First-principles data

Crystal & Space group & Case & Theory & Result \\
\hline
CdMgSTe & Pmm2 & biaxially strained by -1.5% in the (100) plane & PET-OMAD-S+D3(BJ) (machine-learned potential) & energy relative to the unstrained cell 2.794 meV/atom; mean in-plane stress, positive in tension -1.074 GPa \\
Pb$_{2}$ZrSnO$_{6}$ & Pmm2 & biaxially strained by +2% in the (001) plane & WC & energy relative to the unstrained cell 9.337 meV/atom; mean in-plane stress, positive in tension 5.083 GPa \\
K2HgSnSe4 & I-42m & +3% biaxial strain in the (001) plane & r2SCAN meta-GGA & energy relative to the unstrained cell 7.323 meV/atom; mean in-plane stress, positive in tension 1.265 GPa \\
InN & F-43m & -1% uniaxial strain along [110] & r2SCAN meta-GGA & energy relative to the unstrained cell 0.796 meV/atom; uniaxial stress, positive in tension -1.525 GPa \\
CaMgO2 & Pmmn & +1.6% biaxial strain in the (001) plane & AM05 & energy relative to the unstrained cell 5.078 meV/atom; mean in-plane stress, positive in tension 4.180 GPa \\
TiCrNiAl & F-43m & -1.2% uniaxial strain along [001] & MACE-MPA-0 (machine-learned potential) & energy relative to the unstrained cell 0.973 meV/atom; uniaxial stress, positive in tension -1.997 GPa \\
CuInSSe & I2$_{1}$2$_{1}$2$_{1}$ & uniaxial strain ∥ [001]: -0.75% & DFT (PBEsol) & energy relative to the unstrained cell 0.159 meV/atom; uniaxial stress, positive in tension -0.308 GPa \\
WPtCd & P4/nmm & biaxially strained by +1.5% in the (001) plane & MACE-MPA-0 (machine-learned potential) & energy relative to the unstrained cell 6.113 meV/atom; mean in-plane stress, positive in tension 3.619 GPa \\